First-principles data

Nb4WO13 (P1) was studied in r²SCAN, where its cell volume equals 217.8 Å³ and its number of atoms in the cell equals 18. Within TM, intermetallic RhCo2Ir2Al5 (P4/mmm, No. 123) is found to have a cell volume of 124.9 Å³, a number of formula units Z of 1 and a volume per atom of 12.49 Å³.